DFT results

PBEsol+DMFT predicts that Ta₄CoSi in I422 has a γ of 15.690 mJ/(mol K²).

Experimentally, NbSe2 (P63/mmc) has a Sommerfeld coefficient of 20.49 mJ/(mol K²). PBEsol+DMFT predicts that 2H-NbSe₂ has a γ of 8.433 mJ/(mol K²).

PBEsol+DMFT predicts that PdCo₂PtGe₂ in Amm2 has a γ of 32.100 mJ/(mol K²).

PBEsol+DMFT gives TiPtS₂Te₂ in P3m1 a γ of 15.588 mJ/(mol K²).

PBEsol+DMFT gives antiperovskite Ti₃InN ((001) biaxial strain, ε = +1%) a γ of 13.815 mJ/(mol K²).

PBEsol+DMFT predicts that VMoS₂Se₂ in C2/m has a γ of 10.044 mJ/(mol K²).

PBEsol+DMFT gives Nb₂PtNi in P4/mmm a γ of 7.436 mJ/(mol K²).

In the lab, unstrained FeB (Pnma) shows a Sommerfeld coefficient of 10.33 mJ/(mol K²). PBEsol+DMFT gives FeB in Cmcm ([100]–[001] shear strain: +6.75%) a γ of 26.86 mJ/(mol K²).